Computed values

PW91 predicts that zincblende SiGe has a unit cell volume (8 atoms) of 175.3 Å³ and a volume per atom of 21.91 Å³.

revTPSS gives Sm5Co7BH9 (space group P4/nmm) a unit cell volume (44 atoms) of 525.8 Å³.

r²SCAN gives NaTlHfF6 (space group P-31c) a unit cell volume of 337.1 Å³ and a number of atoms in the cell of 18.

r²SCAN predicts that CsRuP4O12 (space group P21) has a unit cell volume (36 atoms) of 520.2 Å³.

WC predicts that Ca3SiTe (space group P-6m2) has a unit cell volume (5 atoms) of 146.7 Å³.

r²SCAN predicts that Cu2Cd3P10 (space group R3m) has a unit cell volume (hexagonal axes) of 869.8 Å³ and a number of formula units Z of 3.

GGA-PBEsol predicts that Pt4Te3Se5 (space group Pm) has a unit cell volume of 258.8 Å³ and a number of formula units Z of 1.

r²SCAN predicts that Ti2NbC (space group P63/mmc) has a unit cell volume of 115.3 Å³ and a number of atoms in the cell of 8.

r²SCAN gives V2Co3Si (space group P63/mmc) a unit cell volume of 139.1 Å³, a number of formula units Z of 2 and a volume per atom of 11.59 Å³.

r²SCAN gives Ca3Ag4Al5Si2 (space group Immm) a unit cell volume (28 atoms) of 550.2 Å³.

GGA-PBEsol gives CaFeSi2 (space group Cmcm) a unit cell volume (16 atoms) of 266.4 Å³.

PBE+U gives KCr3TaO9 (space group Pmn21) a unit cell volume of 358.4 Å³ and a number of atoms in the cell of 28.

PET-OMat-S (machine-learned potential) gives BaAlNiGe2 (space group F222) (remark: doubtful: it relaxed to a cell whose proportions differ from the given one's by over 8%) a unit cell volume (Z = 4) of 429.0 Å³.

r²SCAN predicts that TiSb12O20 (space group I23) has a unit cell volume of 997.3 Å³, a number of atoms in the cell of 66 and a volume per atom of 15.11 Å³.

r²SCAN gives PdGeTe (space group Pca21) a unit cell volume of 253.9 Å³, a number of atoms in the cell of 12 and a volume per atom of 21.16 Å³.

r²SCAN gives TaCu2Al (space group P63/mmc) a unit cell volume of 112.6 Å³ and a number of formula units Z of 2.

HSE gives LaNiZnAl (space group R3m) a unit cell volume (hexagonal axes, 12 atoms) of 241.6 Å³.

DFT-LDA gives molybdenum monoarsenide (space group P-6m2) a unit cell volume (Z = 1) of 31.06 Å³.

r²SCAN predicts that MgGa2HfN4 (space group P2/m) has a unit cell volume of 81.72 Å³, a number of atoms in the cell of 8 and a volume per atom of 10.21 Å³.

GGA-PBEsol predicts that CaSr3S4 (space group P4/mmm) has a unit cell volume of 205.8 Å³ and a number of formula units Z of 1.

MACE-MPA-0 (machine-learned potential) predicts that AlIn3O6 (space group R-3) has a unit cell volume (hexagonal axes, 60 atoms) of 723.4 Å³.

r²SCAN+rVV10 predicts that Sr2GeSe2S2 (space group Ama2) has a unit cell volume (Z = 4) of 747.0 Å³ and a volume per atom of 26.68 Å³.

GGA-PBE predicts that A-site-ordered spinel CuGaCr4S8 has a unit cell volume (Z = 4) of 992.8 Å³.

SevenNet-l3i5 (machine-learned potential) gives Gd3RbK2S6 (space group C2/m) a unit cell volume (Z = 2) of 658.0 Å³ and a volume per atom of 27.42 Å³.

r²SCAN gives Sr2PtAl (space group R3m) a unit cell volume (hexagonal axes, Z = 3) of 408.8 Å³.

PET-OMat-S (machine-learned potential) predicts that AgPtAs (space group F-43m) has a unit cell volume (12 atoms) of 236.6 Å³ and a volume per atom of 19.71 Å³.

HSE gives LiMg3SiAs (space group Pmm2) a unit cell volume (Z = 1) of 123.5 Å³.

rev-vdW-DF2 gives PbTaCSn (space group P3m1) a unit cell volume of 254.5 Å³ and a number of formula units Z of 3.

PET-OMat-S (machine-learned potential) predicts that Y3Ga2SnGe (space group Cm) has a unit cell volume of 330.6 Å³ and a number of formula units Z of 2.

GGA-PBEsol gives rock-salt HgSe (space group Fm-3m) a unit cell volume of 182.9 Å³ and a number of formula units Z of 4.

rVV10 gives TiMo3Se2Te6 (space group P3m1) a unit cell volume (Z = 1) of 307.8 Å³ and a volume per atom of 25.65 Å³.

GGA-PBEsol gives Cd2HgSTe2 (space group I-4m2) a unit cell volume of 370.3 Å³ and a number of formula units Z of 2.